Simulation summary

| formula | symmetry | functional | result |
|---|---|---|---|
| Cu₄GeO₄ | P4₂/n | r2SCAN | unit cell volume 216.9 Å³; number of atoms in the cell 18; volume per atom 12.05 Å³ |
| SnSi5C3Ge3 | P3m1 | PBEsol | unit cell volume (12 atoms) 196.7 Å³ |
| scandium zirconium nitride (Sc₆Zr₂N₇) | Fm3̄m | r2SCAN | unit cell volume (Z = 4) 742.2 Å³ |
| iridium telluride (IrTe₂) | C2/m | PBE | unit cell volume (18 atoms) 443.7 Å³ |
| scandium bismuth gallium oxide (ScBiGa₂O₆) | P3̄ | MACE-MPA-0 (machine-learned potential) | unit cell volume (Z = 3) 372.5 Å³ |
| Ni4Au3In3 | P2/m | MACE-MPA-0 (machine-learned potential) | unit cell volume 172.5 Å³; number of formula units Z 1; volume per atom 17.25 Å³ |
| potassium silver aluminum fluoride (KAg₂AlF₆) | Fm3̄m | PBEsol | unit cell volume 586.6 Å³; number of formula units Z 4 |
| magnesium zinc antimonide (MgZn₃Sb₄) | P2₁ | r2SCAN | unit cell volume 406.7 Å³; number of formula units Z 2; volume per atom 25.42 Å³ |
| thallium mercury indium telluride (TlHgInTe₄) | I4̄ | r2SCAN | unit cell volume (Z = 2) 512.3 Å³ |
| HoCoC2 | Amm2 | r2SCAN | unit cell volume (8 atoms) 93.52 Å³ |
| tungsten zirconium nitride (WZrN₂) | Pmma | PET-OMat-S (machine-learned potential) | unit cell volume 90.03 Å³; number of formula units Z 2 |
| Zr₈N₈TeSe₃ | Imm2 | PBEsol | unit cell volume 611.7 Å³; number of formula units Z 2 |
| Ag₂ZrSSe₂ | Cmc2₁ | PET-OMAD-S (machine-learned potential) | unit cell volume (24 atoms) 581.6 Å³ |
| AsS₂ | P2₁ | r2SCAN+D3(BJ) | unit cell volume (Z = 8) 546.0 Å³; volume per atom 22.75 Å³ |
| mercury zinc sulfide (HgZn₃S₄) | P3m1 | Stillinger-Weber (force field) | unit cell volume 168.4 Å³; number of formula units Z 1; volume per atom 21.06 Å³ |
| HfNbV₄ intermetallic | F4̄3m | LDA | unit cell volume 354.5 Å³; number of formula units Z 4; volume per atom 14.77 Å³ |